Simulation summary

Compound, Symmetry, Theory, "C_V,m at 50 K [J/(mol K)]", "C_V,m at 100 K [J/(mol K)]", "C_V,m at 200 K [J/(mol K)]", "C_V,m at 298 K [J/(mol K)]", "C_V,m at 600 K [J/(mol K)]", "C_V,m at 1000 K [J/(mol K)]"
monoclinic barium aluminosilicate (BaAl₂Si₂O₈), "C2/c, No. 15", r²SCAN, 39, 88, 161, 211, 281, 307
monoclinic Ba₂CaP₂, "P2₁/c, No. 14", r2SCAN+rVV10, 49.5, 86.0, 111.5, 118.5, 123.0, 124.0
Pt2Te3, R-3m, r2SCAN+rVV10, 50.5, 94.0, 115.5, 120.5, 123.5, 124.5
orthorhombic Ga₅P₃Se₃, "Pmm2, No. 25", r²SCAN, 70, 146, 222, 248, 267, 272
SrIr2P2, P3221, r²SCAN, 31.5, 65.5, 98.5, 110.5, 121.0, 123.5
monoclinic Na₂RuO₃, "C2/c, No. 15", r²SCAN, 11.4, 43.8, 94.2, 118.8, 141.0, 146.4
cubic ordered In₀.₇₅Al₀.₂₅As, "P4̄3m, No. 215", r2SCAN+rVV10, 16.2, 31.2, 43.2, 46.6, 49.0, 49.6
tetragonal ordered Mg₀.₅Zn₀.₅SiP₂, "I4̄, No. 82", r²SCAN, 14.0, 36.8, 68.8, 82.8, 95.2, 98.0
trigonal ordered Mg₀.₈Cd₀.₂Se, "P3m1, No. 156", r2SCAN+rVV10, 15.8, 30.0, 42.4, 46.2, 49.0, 49.6
K2P2O5F2, C2/c, r²SCAN, 60, 110, 162, 194, 241, 261
trigonal BaGeTeO₆, "P3̄1c, No. 163", r²SCAN, 30.6, 67.5, 126.9, 164.7, 205.2, 216.9
La2CrO2Se2, P-1, r²SCAN, 51.8, 100.1, 141.4, 156.8, 169.4, 172.9